crystal; symmetry; method; net moment [μB per formula unit]
Mo3Mg4O12; Pnma, orthorhombic; r2SCAN+U; 0.00